Computed values

crystal	space group	theory	result
Co4ZnGe3	No. 146	MACE-MPA-0 (machine-learned potential)	conventional cell volume (hexagonal axes, Z = 3) 298.4 Å³
Pd5SnP	No. 123	PET-OMAD-S (machine-learned potential)	conventional cell volume 106.8 Å³; number of formula units Z 1; volume per atom 15.25 Å³
Ru2Ir3B3	No. 156	r2SCAN meta-GGA	conventional cell volume 90.64 Å³; number of atoms in the cell 8
La6SnBi5	No. 12	r²SCAN+rVV10	conventional cell volume (Z = 2) 867.1 Å³; volume per atom 36.13 Å³